crystal & symmetry & theory & remark & result \\
\hline
CaCuSbAs & P4/nmm & r²SCAN+rVV10 & - & volume of the unit cell (Z = 2) 173.2 Å³ \\
Tl4O4C & P21/m & r2SCAN meta-GGA & - & volume of the unit cell (Z = 8) 1455 Å³ \\
Ga3In2BAs6 & Pmm2 & PET-OMat-S (machine-learned potential) & - & volume of the unit cell (Z = 1) 284.8 Å³ \\
Ba2Se3 & P-1 & PET-OMat-S+D3(BJ) (machine-learned potential) & - & volume of the unit cell 168.9 Å³; number of atoms in the cell 5 \\
Cd4Te3S & P-43m & PET-OMAD-S+D3(BJ) (machine-learned potential) & - & volume of the unit cell 244.3 Å³; number of formula units Z 1 \\
Sn3Ir2La9 & P-3m1 & r2SCAN meta-GGA & - & volume of the unit cell (14 atoms) 465.0 Å³ \\
CdHg2Zn3Te6 & P31m & HSE06 hybrid DFT & - & volume of the unit cell 385.6 Å³; number of atoms in the cell 12; volume per atom 32.14 Å³ \\
Pt2YCa & Pmn21 & r2SCAN meta-GGA & - & volume of the unit cell (Z = 2) 180.3 Å³ \\
CrCoF6 & R-3 & CHGNet 0.3.0 (machine-learned potential) & - & volume of the unit cell (hexagonal axes, 24 atoms) 300.5 Å³ \\
VNi2 & I4/mmm & DFT-LDA & - & volume of the unit cell (Z = 2) 65.17 Å³ \\
Pt2LaH2 & P6/mmm & r2SCAN meta-GGA & - & volume of the unit cell (Z = 1) 70.70 Å³ \\
CoP2 & P21/c & DFT (PBEsol) & - & volume of the unit cell (Z = 4) 151.7 Å³ \\
IrAlO3 & R3c & r2SCAN meta-GGA & - & volume of the unit cell (hexagonal axes) 293.4 Å³; number of atoms in the cell 30 \\
Bi4Au3Ce3 & I-43d & r²SCAN+rVV10 & - & volume of the unit cell 1081 Å³; number of formula units Z 4; volume per atom 27.03 Å³ \\
Ga4Sb3N & Pm-3m & DFT-LDA & - & volume of the unit cell 159.4 Å³; number of atoms in the cell 8 \\
In2GaPSb2 & P3m1 & PET-OMAD-S (machine-learned potential) & - & volume of the unit cell 176.2 Å³; number of formula units Z 1 \\
GaAs & P63/mmc & DFT (PBE) & - & volume of the unit cell (4 atoms) 79.30 Å³ \\
AlB2N3 & Cmc21 & optB88-vdW & - & volume of the unit cell (Z = 4) 178.5 Å³ \\
Mo2NbHf2C5 & I4/mmm & DFT (PBE) & - & volume of the unit cell 227.6 Å³; number of atoms in the cell 20 \\
Pb4Ag & Ccce & PBE+D3(BJ) & - & volume of the unit cell (20 atoms) 579.2 Å³ \\
SnNiCo2 & P4/mmm & r2SCAN meta-GGA & doubtful: it relaxed to a cell whose proportions differ from the given one's by over 8% & volume of the unit cell 52.21 Å³; number of formula units Z 1; volume per atom 13.05 Å³ \\
ordered Hf0.25Zr0.5Ti0.25O2 & Pmm2 & DFT (PBE) & - & volume of the unit cell 133.5 Å³; number of atoms in the cell 12 \\
SiSe2 & I-42d & HSE06+D3 & - & volume of the unit cell 290.5 Å³; number of formula units Z 4; volume per atom 24.21 Å³ \\
GaAl2K & F-43m & PET-MAD-S 1.6 (machine-learned potential) & - & volume of the unit cell (Z = 4) 348.8 Å³ \\
zinc-blende AlP & F-43m & DFT (PBE) & - & volume of the unit cell (8 atoms) 166.9 Å³ \\
TaCo & P4/mmm & r2SCAN meta-GGA & - & volume of the unit cell (Z = 1) 27.67 Å³ \\
Sb3PSe6 & P21/m & HSE06+D3 & - & volume of the unit cell (Z = 2) 512.8 Å³; volume per atom 25.64 Å³ \\
GaTa2Si & P63/mmc & PET-OMat-S (machine-learned potential) & - & volume of the unit cell 141.7 Å³; number of formula units Z 2 \\
MoRb2Se4 & Pnma & r²SCAN+rVV10 & - & volume of the unit cell (28 atoms) 914.2 Å³; volume per atom 32.65 Å³ \\
IrRuNa4O6 & C2 & DFT (PBE) & - & volume of the unit cell 278.4 Å³; number of atoms in the cell 24; volume per atom 11.60 Å³ \\
B2 YRh & Pm-3m & DFT (PBEsol) & - & volume of the unit cell 38.74 Å³; number of formula units Z 1; volume per atom 19.37 Å³ \\
Al5GaO9 & P-3 & r2SCAN meta-GGA & - & volume of the unit cell 260.7 Å³; number of atoms in the cell 30 \\